Calculated properties

NaMnAs (P4/nmm, No. 129); r²SCAN+rVV10; crystal density 4.20 g cm⁻³; energy relative to competing phases -168 meV atom⁻¹; energy of cohesion 3.22 eV atom⁻¹ [measured: density = 4.09 g/cm³ (Cu2Sb type, measured density)]
β-molybdenum digermanide, +3% shear strain between [001] and [100]; DFT (PBEsol); lowest zone-center optical phonon frequency (negative if imaginary) 184.7 cm-1
C4H10Te (P1, No. 1); PET-OMat-S+D3(BJ) (machine-learned potential); enthalpy of formation -0.1 eV atom⁻¹
Ge2Si (C2, No. 5); DFT (r2SCAN); crystal density 4.40 g cm⁻³; energy relative to competing phases 7 meV atom⁻¹; energy of cohesion 4.13 eV atom⁻¹
β-lanthanum disulfide; HSE06 + spin-orbit coupling; undoped Seebeck coefficient at 900 K in the density-of-states scattering model -693 uV/K
La6Mg23Te (Fm-3m, No. 225); DFT (r2SCAN); volume-specific absorption cross-section σ_abs/V of a small sphere in H₂O (400–700 nm) 20 μm²/μm³; volume-specific absorption cross-section σ_abs/V of a small sphere in H₂O (700–1350 nm) 3.9 μm²/μm³
TiMo2 (Cmmm, No. 65); r²SCAN+SOC; DOS near EF (about ±0.2 eV) 1.091 states/eV per atom
K2BaNpTe4 (P2/m, No. 10); r²SCAN+rVV10; energy of cohesion 3.81 eV atom⁻¹; crystal density 5.09 g cm⁻³; ΔHf (incl. SOC) -1.440 eV atom⁻¹
a-Zr0.6Mg0.4O1.6; r²SCAN+rVV10 (remark: a learned potential made the glass); volumetric mass density 4.81 g cm⁻³
MnFe4N5 (I-4m2, No. 119); r²SCAN+DMFT at 600 K, paramagnetic; band gap of the paramagnetic state from DMFT 0.0 eV
Sr3SeO6 (R-3, No. 148); DFT (r2SCAN); single-crystal elastic constant C11 183 GPa; single-crystal elastic constant C12 86.4 GPa; single-crystal elastic constant C13 78.8 GPa; single-crystal elastic constant C33 187 GPa; single-crystal elastic constant C44 38.5 GPa; single-crystal elastic constant C14 -29.8 GPa
CaTiSi2O7 (C2, No. 5); DFT (r2SCAN); band gap pressure coefficient 33.9 meV/GPa; computed hydrostatic deformation potential of the gap (dE_g/dlnV) -5.25 eV; computed dE_g^dir/d ln V -5.25 eV; bulk modulus −V(∂P/∂V) 155 GPa
Sr2Ca2Mg (I4/mmm, No. 139); r²SCAN+rVV10; enthalpy of formation 0.0 eV atom⁻¹
NaSrTiNbO6 (F-43m); BEEF-vdW; electron effective mass 0.52 m₀
Hf2ZrGeO8 (112) surface (I-42m, No. 121); DFT (r2SCAN); E_surf 1.6 J/m2
Cu3ZnGa2 (P4/mmm), on the lattice of Ir3ZnGa2; DFT (r2SCAN); lowest zone-center optical phonon frequency (negative if imaginary) 65.72 cm-1
AuIrS2 (R-3m, No. 166); WC; electron effective mass 0.38 m₀
MgNiRh2C (P4/mmm, No. 123); DFT (r2SCAN); ε″ (interband, 3 eV) 11; ε″ (interband, 5 eV) 6.1
Au2HfTe3 (C2/m, No. 12); r²SCAN + spin-orbit coupling (remark: The undoped crystal's own electrons and holes change the coefficient by 10 μV/K or more up to 10¹⁹ per cm³ at 600 K and up to 10²⁰ at 900 K, and the second set's often at heavier doping and lower temperature too. Those values, of which some even have their sign reversed, hang on the gap, and on giving electrons and holes the same relaxation time. r2SCAN usually makes a gap too narrow. HSE06 gives these bands a gap of 0.71 eV); intrinsic Seebeck coefficient along the direction of highest electrical conductivity at 300 K 103 uV/K; intrinsic Seebeck coefficient along the direction of highest electrical conductivity at 600 K -17 uV/K; intrinsic Seebeck coefficient along the direction of highest electrical conductivity at 900 K -16 uV/K; Seebeck coefficient α without doping (second most conductive axis, T = 300 K) -161 uV/K; Seebeck coefficient α without doping (second most conductive axis, T = 600 K) -92 uV/K; Seebeck coefficient α without doping (second most conductive axis, T = 900 K) -98 uV/K
PZT 50/50 (R3m, No. 160), Pb-site La (La_Pb), site 3a at 0 0 0.5; hybrid DFT (HSE06) (remark: further charges may be stable); trap level Et − Ev (+1/0) 3.32 eV; donor ionization energy (+1/0) 0.58 eV
Sc4MgCu2Au (R-3m); DFT (r2SCAN); ε″ (interband, 3 eV) 9.1; ε″ (interband, 5 eV) 7.8
C6H6BFO2 (P21/c, No. 14); r²SCAN+rVV10; computed dE_g^dir/d ln V 1.37 eV; bulk modulus −V(∂P/∂V) 12.8 GPa
Cu2Sb-type manganese aluminum germanide, -1% biaxial strain in the (110) plane; DFT (PBEsol); lowest zone-center optical phonon frequency (negative if imaginary) 125.7 cm-1
U3Ni2P4 (C2/m, No. 12); DFT (r2SCAN); abs(m_spin) on Ni (SOC) 0.13 μ_B; total spin magnetic moment with spin-orbit coupling 6.20 μB per formula unit
BaIn4Se7 (Pc, No. 7); HSEsol; volume 30 Å^3/atom
Sc2HCl3 (C2/m, No. 12); hybrid DFT (HSE06); computed band gap 0.0 eV
PtSeS (P21/m, No. 11); r²SCAN+rVV10; single-crystal elastic constant C11 23.0 GPa; single-crystal elastic constant C12 27.4 GPa; single-crystal elastic constant C13 27.4 GPa; single-crystal elastic constant C22 189 GPa; single-crystal elastic constant C23 59.0 GPa; single-crystal elastic constant C33 191 GPa
Ca3CrN3 (Cmcm); r²SCAN and HSE06; static dielectric constant ε0 19
RbNdO2(10-14) contacted by HfRu(110); r²SCAN+rVV10 with HSE06 band edges (remark: this method failed a lab check: a barrier's change between two metals on one substrate; 4f levels left out); electron Schottky barrier 1.30 eV; hole Schottky barrier 3.49 eV
Tl2MoO2F4 (Ama2, No. 40); DFT (r2SCAN); Tl 6s orbital occupancy per atom 1.9; occupied Tl 6s band center relative to the valence band maximum -1.62 eV; Tl 6p orbital occupancy per atom 0.4; occupied Tl 6p band center relative to the valence band maximum -2.99 eV; Mo 4d orbital occupancy per atom 3.2; occupied Mo 4d band center relative to the valence band maximum -4.27 eV
Fe3IrPt2 (P4/mmm, No. 123), Mössbauer signal from 193Ir nuclei; DFT (r2SCAN); isomeric shift of iridium referred to Ir metal 0.62 mm/s
ThCu2P2(0001)/MoSe2(0001); r²SCAN+rVV10; work of separation (WoS) 0.563 J/m2; smallest cross-interface atomic separation 2.80 angstrom; interface dipole potential step ΔV 0.00173 eV